[r²SCAN] AgZn5 (#189) (remark: doubtful): elastic stiffness c12 = 53.01 GPa
[r²SCAN+U] (021) SrNiRuO6 surface (#5), O-terminated, with O and Ni beneath, from the bulk band edges: surface EA = 5.79 eV